Computed values

[r2SCAN+rVV10] Pb2O3 [Cmcm]: E(VB) − E(VB−1) = 0.00 eV
[r²SCAN] MgZn7O8 [Cm]: E(VB) − E(VB−1) = 0.00 eV